With Boltzmann equation in r2SCAN, we obtain for YbPo in #225 (remark: without scattering by electrons) a max/min LTC anisotropy at 300 K (DFT-r2SCAN + BTE) of 1.00, a smallest eigenvalue of the κL tensor at 300 K (r2SCAN-BTE) of 9.45 W/(m K) and a r²SCAN-calculated mean κph at 300 K of 9.5 W/(m K).

With Boltzmann equation in r2SCAN+rVV10, we obtain for MgZn2Te3 in Cc a max/min LTC anisotropy at 300 K (DFT-r2SCAN + BTE) of 1.12, a smallest eigenvalue of the κL tensor at 300 K (r2SCAN-BTE) of 11.14 W/(m K), a mean relative phonon linewidth at 300 K (BTE, r2SCAN) of 1.02 %, a lattice thermal conductivity (κxx + κyy + κzz)/3 at 300 K (r2SCAN, BTE) of 11.68 W/(m K) and a r²SCAN+rVV10 κl,avg at T = 300 K and grain size d = 20 nm of 1.88 W/(m K).